Task: estimate the HSE06 result for a lithium-on-mercury substitution (Li_{Hg}) in mercury cadmium sulfide HgCdS2 (Pna21, no. 33).
Answer: transition level above valence band (+1/-1) 0.29 eV and transition level below conduction band (+1/-1) 1.03 eV

Task: estimate the HSE06 result for a missing sulfur atom (v_{S}) in Ca2Sb2S5 (P21/c, no. 14) (Wyckoff position 4e at (0.5, 0.01, 0.65)) (remark: further charges may be stable).
Answer: transition level above valence band (+2/0) 0.87 eV and transition level below conduction band (+2/0) 1.27 eV

Q: What does DD-RSH-CAM give for a gold-on-zinc substitution (Au_{Zn}) in ZnInGaO4 (IGZO) (R3m, no. 160) (remark: further charges may be stable)?
A: The transition level above valence band (+2/+1) is 1.44 eV, the transition level below conduction band (+2/+1) is 3.03 eV, the transition level above valence band (+1/0) is 2.68 eV, the transition level below conduction band (+1/0) is 1.79 eV, the transition level above valence band (0/-1) is 3.46 eV and the transition level below conduction band (0/-1) is 1.01 eV.

Task: estimate the r2SCAN with HSE06 band edges result for a native zinc interstitial (Zn_{i}) in zinc molybdenum oxide Zn3Mo2O9 (P21/m, no. 11) (remark: further charges may be stable).
Answer: transition level above valence band (+2/+1) 3.21 eV, transition level below conduction band (+2/+1) 1.28 eV, transition level above valence band (+1/0) 3.27 eV and transition level below conduction band (+1/0) 1.22 eV

Q: What does r2SCAN+rVV10 with HSE06 band edges give for a substitutional Tb impurity at the Ag site in SnZnCuAgTe₄ (I4̄) (remark: further charges may be stable; 4f levels left out)?
A: The transition level above valence band (+2/0) is 0.22 eV and the transition level below conduction band (+2/0) is 0.22 eV.

Task: estimate the HSE06 result for a missing bismuth atom (v_{Bi}) in Bi2TeO6 (Cmce, no. 64) (remark: By its imaginary polar vibration the perfect crystal would distort at 0 K, and these numbers are for the undistorted form).
Answer: transition level above valence band (+2/+1) 1.11 eV, transition level below conduction band (+2/+1) 1.80 eV, transition level above valence band (+1/-3) 1.31 eV and transition level below conduction band (+1/-3) 1.61 eV

Task: estimate the r2SCAN with HSE06 band edges result for a chlorine-on-oxygen substitution (Cl_{O}) in aragonite-type barium carbonate (Wyckoff 4c, x = 0.09, y = 0.25, z = 0.6).
Answer: transition level above valence band (+1/0) 2.94 eV, transition level below conduction band (+1/0) 3.34 eV, transition level above valence band (0/-1) 3.67 eV and transition level below conduction band (0/-1) 2.60 eV

Task: estimate the r2SCAN+rVV10 with HSE06 band edges result for a chromium-on-yttrium substitution (Cr_{Y}) in rubidium yttrium sulfide RbYS2 (R-3m, no. 166) (remark: further charges may be stable).
Answer: transition level above valence band (+2/0) 0.20 eV, transition level below conduction band (+2/0) 3.06 eV, transition level above valence band (0/-1) 2.60 eV and transition level below conduction band (0/-1) 0.66 eV